HSE06 predicts that ThCu2As2 (P-3m1) has a net magnetic moment of 0.0 μB/atom.

r2SCAN predicts that TiGa2 (Cmmm) has a net magnetic moment of 0.0 μB/atom.

PBE predicts that NaHSe (R3m) has a net magnetic moment of 0.0 μB/atom.

r2SCAN predicts that Ba1 Ga1 Sn1 (I4$_1$md, #109) has a net magnetic moment of 0.0 μB/atom.

r2SCAN+rVV10 gives Be2 Cs3 I7 (P6$_3$, #173) a net magnetic moment of 0.0 μB/atom.

r2SCAN predicts that B19 MoIr has a net magnetic moment of 0.0 μB/atom.

r2SCAN+rVV10 predicts that chalcopyrite CuInTe$_2$ has a net magnetic moment of 0.0 μB/atom.

r2SCAN+rVV10 gives Ba3 K3 P2 Sb1 (P$\bar{6}$2m, #189) a net magnetic moment of 0.0 μB/atom.

r2SCAN gives Zr2CdZnAl4 (P4/mmm) a net magnetic moment of 0.0 μB/atom.

r2SCAN predicts that In1 Rh4 Sc3 (Im$\bar{3}$m, #229) has a net magnetic moment of 0.0 μB/atom.

r2SCAN gives As1 Ir1 Si1 (Pmn2$_1$, #31) a net magnetic moment of 0.0 μB/atom.

HSE06 gives bismoclite (BiOCl) (P4/nmm) a net magnetic moment of 0.0 μB/atom.